First-principles data

C2 Hf4 In1 Zn1 (P-6m2) was studied in r2SCAN meta-GGA, where its energy above hull equals 59 meV/atom, its cohesive energy equals 6.28 eV/atom, its states at Fermi level equals 0.41 per eV per atom, its unenhanced Sommerfeld coefficient equals 7.68 mJ/(mol K²), its density equals 11.24 g/cm³ and its formation energy with spin-orbit coupling equals -0.712 eV/atom.
Co3 Fe1 (R-3m) was studied in PBEsol+DMFT, where its electronic heat capacity coefficient γ equals 45.08 mJ/(mol K²).